magnesium metaborate [Cccm] / B3LYP / cell volume V: 234.2 Å³ / number of atoms in the cell: 28
LaPt2B [P6222] / r²SCAN / cell volume V (Z = 3): 213.0 Å³
Ba3FeNb2O9 [P-3m1] / SevenNet-l3i5 (machine-learned potential) / unit cell volume: 216.4 Å³ / number of formula units Z: 1 / volume per atom: 14.43 Å³
La2ScV [Pmm2] / DFT-LDA / volume of the conventional unit cell (Z = 1): 97.16 Å³ / volume per atom: 24.29 Å³
NbPd5Si [Cmmm] / PET-OMAD-S (machine-learned potential) / unit cell volume (14 atoms): 209.6 Å³ / volume per atom: 14.97 Å³
Nd24C2O35 [P-1] / r²SCAN / unit cell volume: 949.8 Å³ / number of atoms in the cell: 61
Co2B [I4/mcm] / r²SCAN / unit cell volume (Z = 4): 103.1 Å³ / volume per atom: 8.590 Å³
Lu4Cu4O4SSe3 [P4mm] / r²SCAN / conventional cell volume: 247.7 Å³ / number of formula units Z: 1
Pd8SnAs2 [P-1] / r2SCAN+D3(BJ)-ATM / unit-cell volume: 172.4 Å³ / number of atoms in the cell: 11
Ba4PtO6 [R-3c] / GGA-PBEsol / cell volume (hexagonal axes, Z = 6): 1144 Å³
Ga3AlAsSb3 [Pmm2] / HSE / volume of the conventional unit cell: 219.0 Å³ / number of formula units Z: 1
Sr6NiCdSn [Immm] / r²SCAN / volume of the conventional unit cell (36 atoms): 1336 Å³
TiV3Mn4B4 [Amm2] / SevenNet-l3i5 (machine-learned potential) / volume of the unit cell: 233.3 Å³ / number of formula units Z: 2
magnesium fluoride [Pbca] / r²SCAN / conventional cell volume (24 atoms): 247.9 Å³
Cd3ZnS3Se [Cm] / GGA-PBEsol / cell volume: 384.8 Å³ / number of atoms in the cell: 16 / volume per atom: 24.05 Å³
Y2TiCu6 [P6/mmm] / r²SCAN / unit-cell volume (9 atoms): 148.3 Å³
IrMoO6 [P21/c] / r²SCAN / unit-cell volume (Z = 2): 203.4 Å³ / volume per atom: 12.71 Å³
Zn4La [I4/mmm] / DFT-LDA / conventional cell volume: 176.2 Å³ / number of formula units Z: 2
In5N3 [P3m1] / r2SCAN+rVV10 / unit cell volume: 293.0 Å³ / number of formula units Z: 2
Cs3(SeH)Se [P21/c] / r2SCAN+rVV10 / cell volume: 932.2 Å³ / number of formula units Z: 4
SrHfSb2 [R-3m] / mBEEF / unit cell volume (hexagonal axes, 12 atoms): 356.7 Å³
KBiTi2Se6 [P4/mmm] / MACE-MPA-0 (machine-learned potential) / unit cell volume: 255.5 Å³ / number of formula units Z: 1
In5Al3P4Sb4 [R3m] / GGA-PBEsol / unit cell volume (hexagonal axes): 1333 Å³ / number of formula units Z: 3
RhZn2Ga [P21/m] / GGA-PBEsol / unit cell volume: 110.8 Å³ / number of atoms in the cell: 8